First-principles data

HgPb₂O₂Br₂ in C2/m was studied in r²SCAN+rVV10, where its magnetic moment equals 0.00 μB per formula unit.
HgSm₂O₄ in C2/m was studied in r²SCAN (remark: 4f moments left out), where its net moment per formula unit equals 0.00 μB.
Within HSE12, Ni₁₂PtFeCo₄ in P1̄ (remark: another spin order may be lower) is found to have a total magnetic moment per formula unit of 21.82 μB.
Cu3NbO4 in I-42m was studied in r²SCAN, where its total magnetic moment equals 0.00 μB per formula unit.
Within r²SCAN, Ti2Ta2CN3 in R-3m is found to have a total spin moment per formula unit of 0.00 μB.
Al7TiW12O48 in P1 was studied in r²SCAN (remark: the magnetic order is undecided), where its net magnetic moment equals 1.00 μB per formula unit.
Within r²SCAN+rVV10, CaBa₃Br₈ in P4̄3m is found to have a net moment per formula unit of 0.00 μB.
Within vdW-DF-cx, VMoO5 in P4/n (remark: in its own antiferromagnetic order) is found to have a total magnetic moment of 0.00 μB/formula unit.
MgCu₂GeTe₄ in I4̄2m was studied in HSE, where its magnetic moment equals 0.00 μB/formula unit.
Ca2Sc2Bi2S in I4/mmm was studied in r²SCAN+rVV10, where its total spin moment equals 1.10 μB/formula unit.
RuCoSb₃As in C2/m was studied in r²SCAN, where its magnetic moment equals 0.00 μB/formula unit.
Within r²SCAN+rVV10, Sn₂Sb in I4₁/amd is found to have a total spin moment per formula unit of 0.00 μB.